Computed values

According to r2SCAN meta-GGA, Ag1 Co4 Zr1 (F-43m, no. 216) has an interband ε2 (3 eV) of 14 and an interband ε2 (5 eV) of 8.3.

At the r2SCAN meta-GGA level, C3 O1 S2 Y6 (C2/m, no. 12) shows an interband ε2 (3 eV) of 5.3 and an interband ε2 (5 eV) of 6.4.